DFT results

Q: What does r²SCAN+rVV10 give for Na2TeCl6 (P-31m)?
A: The unit cell volume (9 atoms) is 230.5 Å³.

Task: estimate the r²SCAN+rVV10 result for MgSnTe2 (P4/mmm).
Answer: unit cell volume (Z = 1) 116.4 Å³

Task: estimate the PET-OMat-S (machine-learned potential) result for AlGaB2As4 (Ima2, orthorhombic).
Answer: unit cell volume 597.6 Å³ and number of atoms in the cell 32

Q: What does Stillinger-Weber (force field) give for wurtzite HgTe?
A: The unit cell volume (4 atoms) is 134.8 Å³.

Q: What does DFT (r2SCAN) give for TaNbNi2Si2 (Pmn21)?
A: The unit cell volume (12 atoms) is 159.8 Å³ and the volume per atom is 13.32 Å³.

Q: What does DFT (r2SCAN) give for PdNi3Ti2HfAs4 (Pm, monoclinic)?
A: The unit cell volume (Z = 1) is 170.7 Å³ and the volume per atom is 15.52 Å³.

Task: estimate the DFT (r2SCAN) result for Li2MoO4 (R-3).
Answer: unit cell volume (hexagonal axes, 126 atoms) 1691 Å³

Task: estimate the DFT (PBEsol) result for GaCuPdBa (R3m, rhombohedral).
Answer: unit cell volume (hexagonal axes, 12 atoms) 271.3 Å³

Q: What does r²SCAN+rVV10 give for AlInSiO4 (Pnma, orthorhombic)?
A: The unit cell volume (28 atoms) is 404.6 Å³.

Q: What does DFT (PBEsol) give for Al3BP3As (Pmm2)?
A: The unit cell volume is 297.7 Å³, the number of formula units Z is 2 and the volume per atom is 18.60 Å³.

Q: What does DFT (PBEsol) give for W7Mo5 (C2/m)?
A: The unit cell volume (Z = 2) is 372.9 Å³.

Task: estimate the SevenNet-l3i5 (machine-learned potential) result for KLaNb2O6 (P4/mmm).
Answer: unit cell volume (Z = 1) 136.3 Å³ and volume per atom 13.63 Å³

Task: estimate the DFT (PBE) result for beta-PbO2 (P42/mnm).
Answer: unit cell volume (Z = 2) 89.00 Å³

Task: estimate the optB88-vdW result for AuK2F4 (C2/m, monoclinic).
Answer: unit cell volume 241.3 Å³ and number of formula units Z 2

Task: estimate the DFT (PBEsol) result for Al3GaAs4 (Amm2, orthorhombic).
Answer: unit cell volume (16 atoms) 367.7 Å³

Q: What does PET-OMAD-S (machine-learned potential) give for In4PAsSb2 (Ama2)?
A: The unit cell volume is 976.2 Å³ and the number of formula units Z is 4.

Task: estimate the DFT (PBEsol) result for Ge2Si3 (R-3m, rhombohedral).
Answer: unit cell volume (hexagonal axes) 631.6 Å³ and number of atoms in the cell 30

Task: estimate the N12 result for SnMnIn2S4 (I-42m, tetragonal).
Answer: unit cell volume 377.6 Å³ and number of formula units Z 2

Q: What does PET-OMAD-S+D3(BJ) (machine-learned potential) give for In2SeS (P2_1/m, monoclinic)?
A: The unit cell volume is 180.8 Å³, the number of formula units Z is 2 and the volume per atom is 22.60 Å³.

Task: estimate the optB88-vdW result for SnSc3P2 (P6_3/mmc, hexagonal).
Answer: unit cell volume (12 atoms) 249.3 Å³

Task: estimate the DFT (r2SCAN) result for CaLi2Ge (Fm-3m, cubic).
Answer: unit cell volume (Z = 4) 286.1 Å³ and volume per atom 17.88 Å³

Q: What does DFT (r2SCAN) give for Hf2BO8P (I-4, tetragonal)?
A: The unit cell volume (24 atoms) is 217.7 Å³.

Q: What does PET-MAD-S 1.6 (machine-learned potential) give for In2BP3 (I-4m2, tetragonal)?
A: The unit cell volume (Z = 2) is 244.2 Å³.

Task: estimate the DFT (PBEsol) result for B11 AgZr.
Answer: unit cell volume (4 atoms) 77.52 Å³